MnFeO$_{3}$ in Pna2$_{1}$
functional: r2SCAN+U
crystal density: 5.30 g cm⁻³
formation energy ΔE$_{cp}$ relative to the most competing phases: 76 meV atom⁻¹
experimental value: MnFeO3 (bixbyite, Ia-3): density = 4.945 g/cm³

Li$_{3}$YBi$_{2}$ in P$\bar{3}$m1
functional: r²SCAN
crystal density: 6.44 g cm⁻³
formation energy ΔE$_{cp}$ relative to the most competing phases: -14 meV atom⁻¹
cohesive energy: 3.05 eV/atom
total DOS at the Fermi energy: 0.02 per eV per atom

Rb$_{2}$TlCrF$_{6}$ in Fm$\bar{3}$m
functional: r2SCAN+U
crystal density: 4.89 g cm⁻³

Nb3Mo in Cmmm
functional: r²SCAN
crystal density: 8.97 g cm⁻³
cohesive energy: 6.27 eV/atom
total DOS at the Fermi energy: 0.95 per eV per atom

PdTe$_{5}$ in P4/mmm
functional: GGA-PBEsol
crystal density: 7.41 g cm⁻³
total DOS at the Fermi energy: 0.64 per eV per atom

ScZn in Fd-3m
functional: GGA-PBEsol
crystal density: 5.108 g cm⁻³
mean NN distance: 2.856 angstrom
length of lattice vector a: 6.596 angstrom
average distance from the Sc site to its 8 nearest neighbors: 2.856 angstrom

GePoO4 in I41/amd
functional: r2SCAN+D4
crystal density: 7.24 g cm⁻³
formation energy ΔE$_{cp}$ relative to the most competing phases: 42 meV atom⁻¹

NiMn2MoO6 in R3
functional: r2SCAN+U
crystal density: 5.44 g cm⁻³

bismuth(III) arsenate in I4$_{1}$/amd
functional: r2SCAN+rVV10
crystal density: 6.83 g cm⁻³
formation energy ΔE$_{cp}$ relative to the most competing phases: 35 meV atom⁻¹
cohesive energy: 4.30 eV/atom
experimental value: BiAsO4 (monoclinic, P21/c): density = 7.14 g/cm³ (298 K)

vacancy-ordered double perovskite cesium hexabromopalladate in Fm$\bar{3}$m
functional: r2SCAN+rVV10
crystal density: 4.80 g cm⁻³
cohesive energy: 2.85 eV/atom

sodium nitrate in Pnma
functional: r2SCAN+rVV10
crystal density: 2.45 g cm⁻³
cohesive energy: 3.92 eV/atom
experimental value: NaNO3 (R-3c): density = 2.257 g/cm³ (trigonal), cohesive energy = 1795.4 kJ/mol (enthalpy of atomisation at 298.15 K)

PdAu$_{2}$ in C2/m
functional: r²SCAN
crystal density: 16.59 g cm⁻³
formation energy ΔE$_{cp}$ relative to the most competing phases: 5 meV atom⁻¹
total DOS at the Fermi energy: 0.31 per eV per atom

BiF3 in P63cm
functional: rev-vdW-DF2
crystal density: 8.36 g cm⁻³
formation energy ΔE$_{cp}$ relative to the most competing phases: 7 meV atom⁻¹
experimental value: BiF3 (phase not stated): density = 8.3 g/cm³

LiMnS$_{2}$ in P2$_{1}$/c
functional: r²SCAN
crystal density: 3.23 g cm⁻³
formation energy ΔE$_{cp}$ relative to the most competing phases: 7 meV atom⁻¹
cohesive energy: 3.84 eV/atom

NaMnF4 in P21/c
functional: r²SCAN
crystal density: 3.55 g cm⁻³
cohesive energy: 4.26 eV/atom

LiAgAs$_{2}$S$_{4}$ in P1
functional: r²SCAN
crystal density: 3.94 g cm⁻³
formation energy ΔE$_{cp}$ relative to the most competing phases: 22 meV atom⁻¹
cohesive energy: 3.17 eV/atom

Sr$_{4}$Pt$_{3}$Ge$_{5}$ in R3
functional: r²SCAN
crystal density: 7.34 g cm⁻³
cohesive energy: 4.49 eV/atom
total DOS at the Fermi energy: 0.36 per eV per atom

Mg$_{8}$Mn$_{2}$Si$_{5}$ in I4/m
functional: r2SCAN+rVV10
crystal density: 2.44 g cm⁻³
formation energy ΔE$_{cp}$ relative to the most competing phases: 80 meV atom⁻¹
cohesive energy: 3.19 eV/atom

MnAgF6 in P2/c, #13
functional: r2SCAN+U
crystal density: 4.39 g cm⁻³
formation energy ΔE$_{cp}$ relative to the most competing phases: 39 meV atom⁻¹

lithium strontium vanadate in Cc
functional: r2SCAN+rVV10
crystal density: 3.69 g cm⁻³
formation energy ΔE$_{cp}$ relative to the most competing phases: 25 meV atom⁻¹
cohesive energy: 5.76 eV/atom

RbAu in Pm-3m
functional: r²SCAN
crystal density: 6.82 g cm⁻³
formation energy ΔE$_{cp}$ relative to the most competing phases: -19 meV atom⁻¹
cohesive energy: 2.39 eV/atom
experimental value: density = 6.78 g/cm³ (CsCl type)

ZrTi6Nb in R3m
functional: r²SCAN
crystal density: 5.30 g cm⁻³
formation energy ΔE$_{cp}$ relative to the most competing phases: 99 meV atom⁻¹
cohesive energy: 4.93 eV/atom
total DOS at the Fermi energy: 1.16 per eV per atom

V$_{2}$Mn$_{3}$Fe$_{4}$Al$_{3}$ in P$\bar{3}$m1
functional: r²SCAN
crystal density: 6.76 g cm⁻³
formation energy ΔE$_{cp}$ relative to the most competing phases: 101 meV atom⁻¹
cohesive energy: 4.22 eV/atom
total DOS at the Fermi energy: 0.38 per eV per atom

LuCo$_{4}$B$_{4}$ in P4$_{2}$/nmc
functional: r²SCAN
crystal density: 8.92 g cm⁻³
formation energy ΔE$_{cp}$ relative to the most competing phases: -10 meV atom⁻¹
total DOS at the Fermi energy: 0.33 per eV per atom

Ba3B6O11F2 in P21
functional: r²SCAN
crystal density: 4.31 g cm⁻³
formation energy ΔE$_{cp}$ relative to the most competing phases: -10 meV atom⁻¹
cohesive energy: 6.51 eV/atom

LaBiUO$_{6}$ in P3m1
functional: r²SCAN
crystal density: 8.84 g cm⁻³
formation energy ΔE$_{cp}$ relative to the most competing phases: 3 meV atom⁻¹
cohesive energy: 6.14 eV/atom

CuAl2-type iron digermanide
functional: r²SCAN
crystal density: 7.78 g cm⁻³
formation energy ΔE$_{cp}$ relative to the most competing phases: 130 meV atom⁻¹
cohesive energy: 4.05 eV/atom
total DOS at the Fermi energy: 0.15 per eV per atom
experimental value: density = 7.7 g/cm³ (tetragonal)

KGd$_{2}$CuMo$_{4}$O$_{16}$ in C2/c
functional: r²SCAN
crystal density: 5.42 g cm⁻³
formation energy ΔE$_{cp}$ relative to the most competing phases: -2 meV atom⁻¹
cohesive energy: 5.84 eV/atom

Be$_{2}$Fe(PO$_{4}$)$_{2}$ in P$\bar{4}$
functional: r2SCAN+U
crystal density: 3.04 g cm⁻³
formation energy ΔE$_{cp}$ relative to the most competing phases: 68 meV atom⁻¹

ScHf$_{4}$N$_{5}$ in C2/m
functional: r²SCAN
crystal density: 11.95 g cm⁻³
cohesive energy: 7.32 eV/atom
total DOS at the Fermi energy: 0.27 per eV per atom

Ta$_{5}$MoB$_{4}$ in Pmmm
functional: GGA-PBE
crystal density: 13.80 g cm⁻³
formation energy ΔE$_{cp}$ relative to the most competing phases: 30 meV atom⁻¹
cohesive energy: 7.86 eV/atom
total DOS at the Fermi energy: 0.23 per eV per atom

Cs2Sn2O3 in I213
functional: r2SCAN+rVV10
crystal density: 5.18 g cm⁻³
formation energy ΔE$_{cp}$ relative to the most competing phases: -47 meV atom⁻¹
cohesive energy: 4.06 eV/atom
experimental value: Cs2Sn2O3 (orthorhombic, Pnma): density = 4.84 g/cm³